Calculated properties

DFT-HSE06 run on Ba4Al6O12Te (space group I-43m, no. 217) (remark: doubtful) finished: directionally averaged hole effective mass (harmonic mean) = 2.257 mₑ
r2SCAN+D3(BJ) run on Mg3O2Se (space group Immm, no. 71) (remark: doubtful) finished: directionally averaged hole effective mass (harmonic mean) = 0.455 mₑ
DFT (LDA) run on CaB2F8 (space group P-3m1, no. 164), +1.6% biaxial strain parallel to (0001), zero out-of-plane strain (remark: doubtful: it relaxed to a cell whose proportions differ from the given one's by over 8%) finished: directionally averaged hole effective mass (harmonic mean) = 6.088 mₑ, strain energy = 2.452 meV/atom, direction-averaged in-plane stress σip (positive for tension) = 2.168 GPa
DFT-r2SCAN run on BeMg2Te2Se (space group Cm, no. 8) finished: directionally averaged hole effective mass (harmonic mean) = 0.507 mₑ, Hill shear modulus = 16.20 GPa, Young's modulus (Voigt–Reuss–Hill average) = 43.41 GPa, Poisson's ratio (Voigt–Reuss–Hill average) = 0.340, polycrystalline longitudinal sound velocity = 4.123 km s⁻¹